{"formula": "Fr2ThF6", "sg": "P-62m", "xc": "r2SCAN shifted to the HSE06 gap", "refractive index at 589 nm (across c)": 1.59, "refractive index at 589 nm (along c)": 1.61}
{"formula": "lacunar spinel GaMo4Se8", "case": "(100) face, outermost layer 4 Se, subsurface 2 Mo, from the bulk band edges", "xc": "r2SCAN meta-GGA", "surface electron affinity [eV]": 4.9}
{"formula": "nickel iridium germanide (Ni15IrGe4)", "sg": "#123", "xc": "r2SCAN meta-GGA", "mean Bader basin volume (Ni) [Å³]": 10.5, "mean Bader basin volume (Ir) [Å³]": 15.9, "mean Bader basin volume (Ge) [Å³]": 12.5}
{"formula": "C20H20AsF6O4S12", "sg": "#2", "case": "under 4 GPa", "xc": "r2SCAN+D3(BJ)", "remark": "without LO-TO splitting", "highest zone-center phonon frequency [cm⁻¹]": 3211}
{"formula": "barium molybdenum fluoride (Ba2MoF8)", "sg": "#12", "xc": "r2SCAN+U", "mean spins with what they induce (Mo) [μB]": 2}
{"formula": "Cu2CdGeTe3Se", "sg": "Cm", "xc": "r2SCAN+rVV10", "remark": "may be too low, without LO-TO splitting", "highest phonon frequency [cm-1]": 247}
{"formula": "Nb5Si3 (pentaniobium trisilicide)", "sg": "#140", "xc": "r2SCAN meta-GGA", "plasma energy [eV]": 3.7, "root mean square Fermi speed [×10⁶ m/s]": 0.49, "coupling weighted logarithmic mean phonon energy [meV]": 24, "coupling weighted root mean square phonon energy [meV]": 27, "lambda times mean square phonon energy [meV²]": 230, "phonon energy below which half of lambda lies [meV]": 22}
{"formula": "SrFe6Ge6", "sg": "P6/mmm", "xc": "r2SCAN meta-GGA", "net magnetic moment [μB per atom]": 0.0}
{"formula": "rhombohedral CaCN2(11-20)/tetragonal BaTiO3(110) heterostructure", "xc": "r2SCAN+rVV10 with HSE06 band edges", "valence offset (film less substrate) [eV]": 1.09, "conduction offset (film less substrate) [eV]": 2.66}
{"formula": "barium iron tantalum oxide (Ba4FeTaO8)", "sg": "#65", "case": "(111) face, outermost layer O, subsurface 2 Ba", "xc": "r2SCAN+U", "outer atoms move out from slab middle (O) [Å]": -0.04}
{"formula": "NbCu2Zn3", "sg": "P4/mmm", "xc": "r2SCAN+SOC", "remark": "doubtful: it includes the strain energy of another functional's geometry", "formation energy [eV per atom]": -0.1}
{"formula": "As1 Se4 Ti1", "sg": "#12", "xc": "r2SCAN+rVV10", "colour CIELAB (L*)": 67, "colour CIELAB (a*)": 4, "colour CIELAB (b*)": 4, "colour CIELAB (C*)": 6}
{"formula": "Zr3C2N", "sg": "P-3m1", "xc": "r2SCAN meta-GGA", "plasma energy [eV]": 5.2, "root mean square Fermi speed [×10⁶ m/s]": 0.88, "states of both spins at Fermi level [per eV per atom]": 0.17, "electron phonon coupling lambda": 0.31, "transport electron phonon coupling": 0.37, "phonon energy below which half of the transport coupling lies [meV]": 50}
{"formula": "As5 Ga3 In5 Sb3", "sg": "#160", "xc": "r2SCAN meta-GGA", "calculated band gap [eV]": 0.0}
{"formula": "intermetallic Pt5Zn2Ga", "sg": "#55", "xc": "r2SCAN meta-GGA", "unscreened plasma energy of free electrons [eV]": 3.87, "least unscreened plasma energy over polarisations [eV]": 3.54, "plasmonic quality −ε1/ε2 at 633 nm": 0.49, "sunlight absorbed by an opaque piece [%]": 35, "daylight through a 10 nm film [%]": 18, "width of hyperbolic range [eV]": 0.00}
{"formula": "lanthanum nickel silicide (La3Ni3Si)", "sg": "#12", "xc": "r2SCAN meta-GGA", "field gradient Vzz (Si) [×10²¹ V/m²]": 1.66, "field gradient's asymmetry (Si)": 0.46}
{"formula": "Ba2CuZn3Sn4", "sg": "P-4m2", "xc": "r2SCAN meta-GGA", "nearest neighbours (Zn–Sn) [Å]": 2.69, "nearest neighbours (Cu–Sn) [Å]": 2.72, "nearest neighbours (Ba–Cu) [Å]": 3.57}
{"formula": "ordered Sr3Sb0.5P1.5", "sg": "#11", "case": "electrons as charge carriers", "xc": "r2SCAN+SOC", "remark": "The undoped crystal's own electrons and holes change the coefficient by 10 μV/K or more up to 10¹⁸ per cm³ at 900 K, and the second set's often at heavier doping and lower temperature too. Those values hang on the gap, and on giving electrons and holes the same relaxation time. r2SCAN usually makes a gap too narrow. HSE06 gives these bands a gap of 1.28 eV", "Seebeck coefficient at 300 K (doping 1e+18 per cm³) [μV/K]": -442, "Seebeck coefficient at 300 K (doping 1e+19 per cm³) [μV/K]": -272, "Seebeck coefficient at 300 K (doping 1e+20 per cm³) [μV/K]": -176, "Seebeck coefficient at 300 K (doping 1e+21 per cm³) [μV/K]": -68}
{"formula": "RbAuCl4 (rubidium tetrachloroaurate)", "sg": "#15", "case": "p-type transport", "xc": "HSE06+SOC", "remark": "The holes are so heavy that they may hop rather than move in bands, which the calculation assumes", "highest power factor over relaxation time (300 K) [×10¹⁰ W/(m K² s)]": 13, "highest power factor over relaxation time (600 K) [×10¹⁰ W/(m K² s)]": 15, "highest power factor over relaxation time (900 K) [×10¹⁰ W/(m K² s)]": 15}
{"formula": "intermetallic HfFeIr4Zn2", "sg": "#123", "xc": "r2SCAN meta-GGA", "states at the Fermi level per eV per atom of its element (Hf 5d)": 0.13, "states at the Fermi level per eV per atom of its element (Fe 3d)": 0.13, "states at the Fermi level per eV per atom of its element (Ir 5d)": 0.24, "states at the Fermi level per eV per atom of its element (Zn 3d)": 0.008}
{"formula": "scandium indium gallium nitride (Sc2InGaN4)", "sg": "#160", "xc": "r2SCAN meta-GGA", "lowest optical phonon at the zone centre (negative if imaginary) [cm⁻¹]": 103.7, "mean electronic relative permittivity": 8.590, "long-wavelength refractive index (mean over directions)": 2.931}
{"formula": "Au6Zn", "sg": "P4/mmm", "xc": "r2SCAN meta-GGA", "permittivity at 633 nm (ε1)": -15, "permittivity at 633 nm (ε2)": 7.7}
{"formula": "orthorhombic Y(CO3)(OH)", "xc": "r2SCAN meta-GGA", "energy above hull [meV/atom]": 0.0, "cohesive energy [eV/atom]": 5.97, "density [g/cm³]": 3.87}
{"formula": "hafnium zirconium niobium sulfide (HfZr3NbS10)", "sg": "#156", "case": "substitutional Se on the S site (site 7 of 10), substitution level 1/30", "xc": "rev-vdW-DF2", "substitution energy [eV]": 0.6}
{"formula": "sodium erbium bismuth telluride (Na3Er2BiTe6)", "sg": "#12", "xc": "r2SCAN+rVV10", "formation energy [eV per atom]": -1.2}
{"formula": "K1 La1 S4 Si1", "sg": "#11", "xc": "r2SCAN+rVV10", "elastic constant (C44) [GPa]": 11.6, "elastic constant (C55) [GPa]": 16.0, "elastic constant (C66) [GPa]": 4.4, "elastic constant (C15) [GPa]": -11.5, "elastic constant (C25) [GPa]": 0.9, "elastic constant (C35) [GPa]": 0.0}
{"formula": "F2 Nb1 S2", "sg": "#2", "case": "(2-12) face, outermost layer 2 F (out of SF2), subsurface S (out of Nb2S2), SF2, Nb2S (out of Nb2S2), S (out of SF2) and SF2", "xc": "r2SCAN+rVV10", "outer atoms move out from slab middle (F) [Å]": -0.90}
{"formula": "barium niobium nitride (Ba2NbN3)", "sg": "#15", "case": "(001) face, outermost layer N, subsurface Ba", "xc": "r2SCAN meta-GGA", "outer atoms move out from slab middle (N) [Å]": -0.17}
{"formula": "intermetallic CuIn", "sg": "#194", "xc": "r2SCAN+rVV10", "plasma frequency along a [eV]": 9.03, "plasma frequency along b [eV]": 9.03, "plasma frequency along c [eV]": 8.98, "highest plasma frequency of any direction [eV]": 9.03}
{"formula": "YOF (yttrium oxyfluoride)", "sg": "#62", "case": "O self-interstitial", "xc": "r2SCAN with HSE06 band edges", "unpaired electrons (charge +2)": 0.00, "unpaired electrons (charge +1)": 1, "unpaired electrons (charge 0)": 0.00, "unpaired electrons (charge -2)": 0.00}
{"formula": "potassium calcium protactinium sulfide (K3Ca2PaS6)", "sg": "#12", "xc": "r2SCAN+rVV10", "field gradient Vzz (Ca) [×10²¹ V/m²]": 0.94, "field gradient's asymmetry (Ca)": 0.09, "quadrupole coupling size (Ca) [MHz]": 0.932, "highest NQR line (Ca) [MHz]": 0.200, "field gradient Vzz (Pa) [×10²¹ V/m²]": 8.27, "field gradient's asymmetry (Pa)": 0.03}
{"formula": "S14 Se10 Te6 W15", "sg": "#174", "xc": "HSE06+D3", "volume [Å³ per atom]": 19}